{"compound": "AuRh2Zn8", "space_group": "C2/m, monoclinic", "method": "r2SCAN meta-GGA", "real relative permittivity (n² − k²) at 633 nm": -5.0, "imaginary part of the dielectric function at 633 nm": 18}
{"compound": "Ca4SSb2", "space_group": "I4/mmm, tetragonal", "method": "r2SCAN+rVV10", "magnitude of the S quadrupole coupling constant [MHz]": 7.27, "highest ν_NQR(S) [MHz]": 3.63}
{"compound": "Al3Pt4Sc", "space_group": "R-3m, rhombohedral", "system": "(11-20) surface plane, 8.6 Å film", "method": "r2SCAN meta-GGA", "average nearest-neighbor distance [angstrom]": 2.562, "film thickness (nucleus to nucleus) [angstrom]": 6.477, "minimum distance between any two atoms [angstrom]": 2.489}
{"compound": "magnesite (MgCO3)", "space_group": "R-3c", "system": "Mg vacancy", "method": "r2SCAN with HSE06 band edges", "remark": "further charges may be stable", "ε(-/2-) − Ev [eV]": 2.75, "Ec − ε(-/2-) [eV]": 4.41}
{"compound": "CuPt2Sn4", "space_group": "R-3m, rhombohedral", "system": "(10-11) surface plane", "method": "r2SCAN+rVV10", "workfunction [eV]": 4.6}
{"compound": "Ni3Pt", "space_group": "R-3m, rhombohedral", "system": "(11-20) surface plane, 7.8 Å film", "method": "DFT (PBEsol)", "density of states N(E) averaged over approximately EF ± 0.2 eV [states/eV per atom]": 1.718, "DOS spin polarization near EF [%]": -74.26, "maximum site-projected spin moment [μ_B]": 0.850}
{"compound": "1T-Se2Ta", "space_group": "P-3m1, trigonal", "method": "r2SCAN+rVV10", "real relative permittivity (n² − k²) at 633 nm": -1.1, "imaginary part of the dielectric function at 633 nm": 4.7}
{"compound": "C18H8BrClF2O3", "space_group": "P-1, triclinic", "method": "r2SCAN+rVV10", "hull distance [meV/atom]": 296, "cohesive energy Ec [eV/atom]": 5.41, "density ρ [g/cm^3]": 1.87}